Simulation summary

At the r²SCAN level, Ca2Rh3PdSb4 (P-4m2) shows a calcium electric field gradient (Vzz) of 0.49 ×10²¹ V/m², a η of the EFG at Ca of 0.71, a size of the Ca NMR quadrupolar coupling CQ of 0.482 MHz, a highest ν_NQR(Ca) of 0.098 MHz, a palladium electric field gradient (Vzz) of 3.41 ×10²¹ V/m² and a η of the EFG at Pd of 0.00. According to r2SCAN+rVV10, Sr₇CaP₄ (R3m, rhombohedral) has a cell volume per atom of 41 Å3/atom.